formula	symmetry	functional	result
monoclinic C14H16N2NiO6	#14	r²SCAN+rVV10	m_e* (DOS) 3.0 mₑ; CB effective density of states at 300 K 1.3e+20 cm⁻³; separation between the lowest conduction band and the next one of the same spin 0.00 eV; absolute energy difference between the majority- and minority-spin conduction band edges 0.01 eV; valence-band hole effective mass 17 mₑ; density of states effective mass of holes 9.4 mₑ
orthorhombic BaSrZn3	#63	r²SCAN+rVV10	colour parameter L* 86; CIELAB red-green coordinate a* -1; colour coordinate b* 9; chroma (C*_ab) 10
HgZn2NpO6	P-1	r²SCAN	magnitude of the Np spin magnetic moment with spin-orbit coupling 0.88 μB
Ta10PdPt	C2/m	PET-OMAD-S (machine-learned potential)	cell volume per atom 17 Å³ per atom